First-principles data

Y5Ru2In (I4/mcm) was studied in r2SCAN, where its EFG tensor eigenvalue Vzz for Ru equals -6.22 ×10²¹ V/m², its EFG asymmetry parameter η at the Ru site equals 0.13, its Ru NQCC (absolute value) equals 69.2 MHz, its highest nuclear quadrupole resonance frequency of ruthenium equals 20.7 MHz, its EFG tensor eigenvalue Vzz for In equals -0.83 ×10²¹ V/m² and its EFG asymmetry parameter η at the In site equals 0.00.
hexagonal manganese telluride was studied in r2SCAN+rVV10, where its max. phonon frequency equals 187 cm⁻¹, its highest longitudinal-optic mode frequency at the Brillouin zone centre equals 187 cm⁻¹, its ⟨ωph⟩ equals 112 cm⁻¹, its Debye temperature ΘD based on the mean phonon frequency ⟨ω⟩ equals 214 K, its width of the largest phonon bandgap equals 0 cm⁻¹ and its ZPE equals 20.8 meV/atom. Measurements on it find a Debye temperature of 160 K (hexagonal).
In2TiO5 (Cmcm) was studied in r2SCAN, where its effective mass of holes in the a direction equals 1.2 m0, its hole effective mass along [001] equals 1.3 m0 and its b-axis hole effective mass equals 9.8 m0.
Mg3CdO4 (Cmmm) (temperature: 300 K) was studied in r2SCAN, where its lattice thermal conductivity (kL) equals 8.8 W/m·K, its lattice contribution to thermal conductivity in the isotopically pure limit equals 9.1 W/m·K, its lattice thermal conductivity κL for 100 nm grains equals 6.1 W/m·K, its lattice thermal diffusivity equals 2.8 mm²/s, its CV equals 3.18 MJ/(m³ K) and its Cv-weighted anharmonic phonon linewidth as % of frequency equals 2.2.
Cs2SCl4Br2 (I4/mmm) was studied in HLE16, where its mean clamped-ion dielectric constant equals 2.839, its direction-averaged n(0) equals 1.685 and its linear birefringence (e-ray index minus o-ray index) equals 0.098.
Within r2SCAN, Co3Cu (I4/mmm) is found to have a lattice parameter a of 3.535 angstrom, a length of lattice vector c of 7.063 angstrom, a D_calc of 9.045 g/cm³ and a mean nearest-neighbor separation of 2.498 angstrom.
Within r2SCAN, Y5Zr3 (Cmmm) is found to have an interband ε2 at 3 eV of 12 and an interband ε2 at 5 eV of 4.5.
Within r2SCAN, PdAg2F (P4/mmm) is found to have an unscreened Drude ħω_p of 4.58 eV, a minimum Drude plasma frequency over polarization directions of 2.23 eV, an onset of interband transitions of 0.54 eV, an opaque-surface solar absorptance α_sol of 51 %, a daylight transmittance of a 10 nm film of 42 % and a hyperbolic bandwidth of 0.53 eV.
Cr on the In site in indium(III) selenide (In2Se3) (Imm2) was studied in r2SCAN+rVV10 with HSE06 band edges, where its (+/0) defect level above the top of the valence band equals 0.15 eV, its (+/0) defect level below the bottom of the conduction band equals 0.98 eV, its (0/-) defect level above the top of the valence band equals 0.79 eV and its (0/-) defect level below the bottom of the conduction band equals 0.34 eV.
TaNi6Zn (P-6m2) was studied in r2SCAN, where its Zn NQCC (absolute value) equals 0.501 MHz and its highest nuclear quadrupole resonance frequency of zinc equals 0.150 MHz.
Hole carriers in Ba2Sr2As2O (I4/mmm) was studied in r2SCAN+SOC (remark: The undoped crystal's own electrons and holes change the coefficient by 10 μV/K or more up to 10¹⁸ per cm³ at 900 K, and the second set's often at heavier doping and lower temperature too. Those values hang on the gap, and on giving electrons and holes the same relaxation time. r2SCAN usually makes a gap too narrow. HSE06 gives these bands a gap of 1.07 eV), where its Seebeck coefficient α for a doping density of 1e+18/cm³ at room temperature equals 386 μV K⁻¹, its Seebeck coefficient α for a doping density of 1e+19/cm³ at room temperature equals 199 μV K⁻¹, its Seebeck coefficient α for a doping density of 1e+20/cm³ at room temperature equals 70 μV K⁻¹ and its Seebeck coefficient α for a doping density of 1e+21/cm³ at room temperature equals 39 μV K⁻¹.
the PtSeTe/WSe2 vdW heterojunction was studied in r2SCAN+rVV10 with HSE06 band edges (remark: this method failed a lab check: barrier for holes), where its valence band offset (WSe2 relative to PtSeTe) equals -0.392 eV.
Within HSE06+SOC, n-type carriers in ZnGa2Te3Se (P1) is found to have a highest power factor normalised by the relaxation time at room temperature of 7.6 ×10¹⁰ W/(m K² s), a highest power factor normalised by the relaxation time at 600 K of 27 ×10¹⁰ W/(m K² s) and a highest power factor normalised by the relaxation time at 900 K of 50 ×10¹⁰ W/(m K² s).
Within rSCAN, Y2AgSi (Fm-3m) is found to have an enthalpy of formation of -0.52 eV atom⁻¹.
SnB2S4 (P21/c) was studied in r2SCAN, where its shortest B–S bond length equals 1.91 angstrom and its shortest Sn–S bond length equals 2.70 angstrom.
Within r2SCAN, indium niobate (InNbO4) (C2/m) is found to have a conduction-band Fröhlich electron–phonon coupling constant of 5.39, a hole Fröhlich parameter αh of 5.10, a polaron binding energy for holes of 392 meV and a mean longitudinal optical phonon energy of 72 meV.
Within r2SCAN, Er3InN (Pm-3m) is found to have a perceptual lightness L* of 78, an a* of -2, a color parameter b* of 5 and a CIE 1976 a,b chroma of 5.
MoCr4Zn (F-43m) was studied in PET-OMat-S (machine-learned potential), where its lowest q = 0 optical phonon frequency ν_opt (minus sign if imaginary) equals 170.4 cm⁻¹.
Na3Tl2Br5 (C2/m) was studied in r2SCAN+rVV10, where its computed largest eigenvalue gap in the neighborhood of the Fermi level equals 3.785 eV and its computed occupied-unoccupied gap equals 3.785 eV.
Within PET-OMat-S (machine-learned potential), Ba2LiAuIn4 (Amm2) is found to have an enthalpy of formation of -0.46 eV atom⁻¹.
Within r2SCAN, Li3PrSb2 (P-3m1) is found to have a 5d-projected local density of states at the Fermi level per eV per praseodymium atom of 0.060, a 5s-projected local density of states at the Fermi level per eV per antimony atom of 0.00 and a 5p-projected local density of states at the Fermi level per eV per antimony atom of 0.011.
Within r2SCAN+rVV10, C30H28N2NiS4 (P-1) is found to have an avg. Bader charge (N) of -1.26 e, an avg. Bader charge (H) of 0.05 e, an avg. Bader charge (Ni) of 0.56 e, an avg. Bader charge (C) of 0.03 e and an avg. Bader charge (S) of -0.09 e.
Within r2SCAN, CoPdPtAu (P4mm) is found to have an EFG tensor eigenvalue Vzz for Co of -5.21 ×10²¹ V/m², an EFG asymmetry parameter η at the Co site of 0.00, a Co NQCC (absolute value) of 52.9 MHz, a highest nuclear quadrupole resonance frequency of cobalt of 11.3 MHz, an EFG tensor eigenvalue Vzz for Pd of 2.24 ×10²¹ V/m² and an EFG asymmetry parameter η at the Pd site of 0.00.
Within r2SCAN, Rh3AuGe4 (Pm) is found to have a real part of the dielectric function at 633 nm of 12 and an optical dielectric constant (imaginary part, 633 nm) of 23.
BaCdOSe (P63mc) (same cell size and shape as BaCdOS) was studied in DD-RSH-CAM, where its computed lowest direct bandgap equals 3.357 eV.
Ag7S2ClF2 (Imm2) was studied in r2SCAN, where its electron effective mass m* equals 0.34 m0.
Within r2SCAN+rVV10, Rb7BaSbTe3 (Immm) is found to have a volume of 50.8 Å3/atom.
Within r2SCAN, BaAu2GeS4 (C2221) is found to have a me*[100] of 0.30 m0, a me* along c of 0.31 m0 and an electron mass parallel to the b-axis of 0.57 m0.
Rb4CuCd3F12 (I4/mmm) was studied in r2SCAN+U, where its average volume of rubidium atoms by Bader partitioning equals 24.6 Å^3, its average volume of copper atoms by Bader partitioning equals 9.0 Å^3, its average volume of cadmium atoms by Bader partitioning equals 13.6 Å^3 and its average volume of fluorine atoms by Bader partitioning equals 14.9 Å^3.
Within r2SCAN, YAuGa (Pnma) is found to have an EFG tensor eigenvalue Vzz for Y of 1.02 ×10²¹ V/m², an EFG asymmetry parameter η at the Y site of 0.50, an EFG tensor eigenvalue Vzz for Ga of 7.50 ×10²¹ V/m², an EFG asymmetry parameter η at the Ga site of 0.03, a Ga NQCC (absolute value) of 31.0 MHz and a highest nuclear quadrupole resonance frequency of gallium of 15.5 MHz.
Within r2SCAN+rVV10, a NaCl-type ThP(100)/cubic BN(100) stack is found to have a minimum interfacial distance of 2.28 angstrom and an interfacial dipole shift of -3.91 eV.
Within r2SCAN, Tc2Ru2C (P63/mmc) is found to have a reflectivity at 58.4 nm (TDDFT) of 33.1 %, a reflectivity at 30.4 nm (TDDFT) of 0.61 %, an attenuation length at a wavelength of 58.4 nm from time-dependent DFT of 4.2 nm and an attenuation length at a wavelength of 30.4 nm from time-dependent DFT of 18.7 nm.